Crystal, Symmetry, Case, Theory, Remark, Result
CdZrNi2In, Cmmm, +0.5% uniaxial strain along [001], GGA-PBEsol, -, N(E) within ~0.2 eV of E_F 0.607 states/eV per atom
tetragonal CoNiSn2, "P4/mmm, tetragonal", -, GGA-PBEsol, -, N(E) within ~0.2 eV of E_F 0.677 states/eV per atom; Fermi velocity averaged over the Fermi surface 3.697 10⁵ m/s; G_VRH 22.16 GPa; aggregate Young's modulus Y (VRH) 63.10 GPa; C11 177.2 GPa; C12 121.5 GPa
hexagonal CaZn5, "P6/mmm, hexagonal", -, LDA, -, N(E) within ~0.2 eV of E_F 0.338 states/eV per atom
AuIn2, Fm-3m, "-3% biaxial strain in the (001) plane, other dimensions held", PBEsol+D3(BJ), -, "N(E) within ~0.2 eV of E_F 0.283 states/eV per atom; Fermi velocity averaged over the Fermi surface 12.74 10⁵ m/s; average in-plane normal stress (+ tensile, − compressive) -6.830 GPa"
antifluorite Mg2Sn, "Fm-3m, cubic", -, optB88-vdW, doubtful, N(E) within ~0.2 eV of E_F 0.073 states/eV per atom
hexagonal LaAuGe, "P63mc, hexagonal", "+1.5% biaxial strain parallel to (0001), zero out-of-plane strain", r2SCAN+SOC, doubtful, N(E) within ~0.2 eV of E_F 0.179 states/eV per atom
trigonal CaZn2Sb2, "P-3m1, trigonal", -, TPSS, -, N(E) within ~0.2 eV of E_F 0.032 states/eV per atom
ScSe, Fm-3m, on the lattice of YSe, GGA-PBEsol, -, N(E) within ~0.2 eV of E_F 0.757 states/eV per atom; Fermi velocity averaged over the Fermi surface 5.555 10⁵ m/s
tetragonal MoCoNiCu, "I-4m2, tetragonal", -, GGA-PBE, -, N(E) within ~0.2 eV of E_F 0.776 states/eV per atom; Fermi velocity averaged over the Fermi surface 2.850 10⁵ m/s
LuNi2Ga2, I4/mmm, -, GGA-PBEsol, -, N(E) within ~0.2 eV of E_F 0.742 states/eV per atom
SnH4, Cmcm, -, r2SCAN+rVV10, -, N(E) within ~0.2 eV of E_F 0.132 states/eV per atom
WVN, R3m, -, GGA-PBE, -, N(E) within ~0.2 eV of E_F 0.648 states/eV per atom; Fermi velocity averaged over the Fermi surface 3.217 10⁵ m/s
orthorhombic ordered W0.5Mo0.5, "Cmmm, orthorhombic", "(001) biaxial strain, ε = -1.2%", LAK, -, "N(E) within ~0.2 eV of E_F 0.455 states/eV per atom; average in-plane normal stress (+ tensile, − compressive) -5.889 GPa"
hexagonal Ag2O, P-3m1, on the lattice of Ag2F, RPBE, -, N(E) within ~0.2 eV of E_F 0.867 states/eV per atom; Fermi velocity averaged over the Fermi surface 2.386 10⁵ m/s
WN, P63/mmc, -, SCAN, -, N(E) within ~0.2 eV of E_F 0.638 states/eV per atom; Fermi velocity averaged over the Fermi surface 4.476 10⁵ m/s
trigonal Hf2TiCN2, "P-3m1, trigonal", at the lattice parameters of Hf2ZrCN2, r²SCAN, -, N(E) within ~0.2 eV of E_F 0.366 states/eV per atom; polarization-averaged intraband plasma energy 5.501 eV; free-carrier plasma energy in the ab plane 5.663 eV; c-axis unscreened plasma energy 5.161 eV; direction-averaged ρλ 10.23 10⁻¹⁶ Ω m²; ab-plane ρ × λ 9.345 10⁻¹⁶ Ω m²
body-centered cubic Rb, -, -, GGA-PBEsol, -, N(E) within ~0.2 eV of E_F 0.896 states/eV per atom; Fermi velocity averaged over the Fermi surface 7.294 10⁵ m/s
hexagonal MoB2, "P6/mmm, hexagonal", at the lattice parameters of VB2, r²SCAN, -, N(E) within ~0.2 eV of E_F 0.384 states/eV per atom; Fermi velocity averaged over the Fermi surface 7.808 10⁵ m/s; C11 825.4 GPa; C12 292.5 GPa; C13 387.1 GPa; C33 716.7 GPa
rhombohedral Ni3In2PBr, "R3m, rhombohedral", "+2% biaxial strain parallel to (0001), zero out-of-plane strain", GGA-PBEsol, -, "N(E) within ~0.2 eV of E_F 0.464 states/eV per atom; strain energy E_s 6.861 meV per atom; average in-plane normal stress (+ tensile, − compressive) 3.360 GPa"
AuCu3-type YIn3, -, at 4 gigapascals, r²SCAN, -, N(E) within ~0.2 eV of E_F 0.424 states/eV per atom
hexagonal NbC, "P-6m2, hexagonal", -, vdW-DF-C09, -, N(E) within ~0.2 eV of E_F 0.813 states/eV per atom; Fermi velocity averaged over the Fermi surface 3.705 10⁵ m/s
cubic Ta3Sb, "Pm-3n, cubic", -, rev-vdW-DF2, -, N(E) within ~0.2 eV of E_F 0.355 states/eV per atom
tetragonal LaPtGe, "I41md, tetragonal", "(110)-oriented surface, 7.6 Å slab", WC, -, N(E) within ~0.2 eV of E_F 0.749 states/eV per atom
TiZrC2, I41/amd, -, GGA-PBEsol, -, N(E) within ~0.2 eV of E_F 0.151 states/eV per atom; G_VRH 169.8 GPa; aggregate Young's modulus Y (VRH) 413.8 GPa; C11 501.1 GPa; C12 112.1 GPa; C13 116.3 GPa